Calculations on a neutral silicon-site vacancy (site 2 of 3) in Y2Ir3AuSi4 [C222] (40-atom supercell) with DFT-r2SCAN yield a density of states within about 0.4 eV of the Fermi level of 0.516 states/eV per atom.
With HISS, we obtain for MoRh2 [Pnma] a density of states within about 0.4 eV of the Fermi level of 0.450 states/eV per atom.
Calculations on C4N5Se3 [P-1] (pressurized to 4.5 GPa) with rVV10 yield a density of states within about 0.4 eV of the Fermi level of 0.157 states/eV per atom.
Calculations on an indium dopant on a gallium site (5-fold site) in ordered CaZn2Ga1.5Al0.5 [C222] (1 out of 9) with DFT-PBEsol yield a density of states within about 0.4 eV of the Fermi level of 0.332 states/eV per atom.
Calculations on NbVAl2 [P4/mmm] with DFT-PBEsol yield a density of states within about 0.4 eV of the Fermi level of 0.678 states/eV per atom.
Calculations on a germanium dopant on an aluminum site (site 4 of 4) in Al4N2PAs [R3m] (1 out of 16) with DFT-PBEsol yield a density of states within about 0.4 eV of the Fermi level of 0.157 states/eV per atom.
With DFT-HSE06, we obtain for a tin dopant on a platinum site (site 1 of 2) in Pt2Al [Pnma] (1 out of 16) a density of states within about 0.4 eV of the Fermi level of 0.221 states/eV per atom.
Calculations on HfNb2Sb [Cmcm] with MS0 yield a density of states within about 0.4 eV of the Fermi level of 0.687 states/eV per atom.
Calculations on W2Te [C2/m] with DFT (LDA) yield a density of states within about 0.4 eV of the Fermi level of 0.569 states/eV per atom.
Calculations on the neutral hydrogen interstitial in MgZr2Ti [P4/mmm] (36-atom supercell) with DFT (LDA) yield a density of states within about 0.4 eV of the Fermi level of 0.884 states/eV per atom.
With AM05, we obtain for a neutral silver-site vacancy (next to 9 Ag and 3 Cu) in Ag3Cu2 [R-3m] (35-atom supercell) a density of states within about 0.4 eV of the Fermi level of 0.287 states/eV per atom.
With SOGGA, we obtain for La4FeCo3Sn4N4 [I-42m] a density of states within about 0.4 eV of the Fermi level of 0.669 states/eV per atom, a spin polarisation near the Fermi level of -32.13 % and a largest spin moment on one atom of 2.240 μB.